Computed values

r²SCAN run on Sr2Ni4InAs3 in #115 (remark: metallic, and in good metals electrons carry most of the heat) finished: bulk/shear modulus ratio = 2.25, longitudinal sound velocity v_L = 4.69 km s⁻¹, transverse speed of sound = 2.48 km s⁻¹, v_m = 2.77 km s⁻¹, Θ_D = 315 K, amorphous limit of the lattice thermal conductivity = 0.79 W/(m K)